Computed values

formula & space group & theory & remark & result \\
\hline
Pt$_2$FeSc & #12 & HSE & another spin order may be lower & net moment per formula unit 3.06 μB \\
CuFeN & #129 & r²SCAN & another spin order may be lower & total spin moment 3.60 μB/formula unit \\
CoMnB$_3$ & #63 & r²SCAN & - & total magnetic moment 0.00 μB/formula unit \\
Tm2Mn2O7 & Fd-3m & r²SCAN & 4f moments left out & net magnetic moment 6.00 μB per formula unit \\
Li2Mg3Ge2Te6 & R-3m & r2SCAN+rVV10 & - & net moment 0.00 μB/formula unit \\
Sn$_2$PdMn$_5$ & #123 & r²SCAN & the magnetic order is undecided & net magnetic moment per f.u. 0.00 Bohr magnetons \\
Mg$_4$SrGeSb$_2$ & #166 & r²SCAN & - & magnetic moment 0.00 μB per formula unit \\
ScMn4Pd15 & P4/mmm & r²SCAN & - & magnetic moment 0.00 μB per formula unit \\